{"compound": "Hg2CaGe", "space_group": "Fm-3m", "method": "vdW-DF-C09", "unit cell volume (16 atoms) [Å³]": 349.2, "volume per atom [Å³]": 21.82}
{"compound": "BaOsFeO6 (barium osmium iron oxide)", "space_group": "P-31m, trigonal", "method": "DFT (PBEsol)", "unit cell volume [Å³]": 256.4, "number of atoms in the cell": 18}
{"compound": "B3 beryllium telluride", "method": "r2SCAN+rVV10", "unit cell volume (Z = 4) [Å³]": 179.3}
{"compound": "CuAu-ordered GaP0.5As0.5", "method": "GFN1-xTB (tight binding)", "unit cell volume [Å³]": 92.71, "number of atoms in the cell": 4}
{"compound": "HfTiN2O", "space_group": "I4mm, tetragonal", "method": "r2SCAN meta-GGA", "unit cell volume (10 atoms) [Å³]": 156.5, "volume per atom [Å³]": 15.65}
{"compound": "Pd5SbP", "space_group": "P4/mmm", "method": "r2SCAN meta-GGA", "unit cell volume [Å³]": 110.5, "number of formula units Z": 1}
{"compound": "gamma-germanium selenide", "space_group": "P63mc, hexagonal", "method": "optB86b-vdW", "unit cell volume [Å³]": 192.1, "number of atoms in the cell": 8}
{"compound": "PbSnS2 (lead tin sulfide)", "space_group": "P21/m, monoclinic", "method": "rev-vdW-DF2", "unit cell volume [Å³]": 201.0, "number of atoms in the cell": 8}
{"compound": "TiIrGe (titanium iridium germanide)", "space_group": "F-43m, cubic", "method": "DFT-LDA", "unit cell volume (12 atoms) [Å³]": 200.3}
{"compound": "titanium dioxide (TiO2)", "space_group": "R3, rhombohedral", "method": "r2SCANh", "unit cell volume (hexagonal axes, Z = 12) [Å³]": 334.1}
{"compound": "BaSrPdAg intermetallic", "space_group": "F-43m, cubic", "method": "DFT (PBEsol)", "unit cell volume (16 atoms) [Å³]": 446.9, "volume per atom [Å³]": 27.93}
{"compound": "YAuS2 (yttrium gold sulfide)", "space_group": "R-3m, rhombohedral", "method": "HSE06 hybrid DFT", "unit cell volume (hexagonal axes, Z = 3) [Å³]": 321.9}
{"compound": "Pd2Pb3 intermetallic", "space_group": "P63/mmc, hexagonal", "method": "HSE06 hybrid DFT", "unit cell volume [Å³]": 239.8, "number of atoms in the cell": 10, "volume per atom [Å³]": 23.98}
{"compound": "Ta4V3 intermetallic", "space_group": "P6/mmm, hexagonal", "method": "r2SCAN meta-GGA", "unit cell volume (Z = 1) [Å³]": 113.2}
{"compound": "Zn16MnHf15O48 (zinc manganese hafnium oxide)", "space_group": "R3, rhombohedral", "method": "r2SCAN meta-GGA", "unit cell volume (hexagonal axes) [Å³]": 2777, "number of atoms in the cell": 240}
{"compound": "Sc4C2F", "space_group": "R-3m, rhombohedral", "method": "DFT (PBEsol)", "unit cell volume (hexagonal axes) [Å³]": 308.4, "number of formula units Z": 3, "volume per atom [Å³]": 14.68}